V2ZrHfSe8 (P2/m, No. 10) by rev-vdW-DF2 => shortest Hf–X distance (X in the first shell) 2.647 Å, distance from Hf to its farthest first-shell neighbor 2.649 Å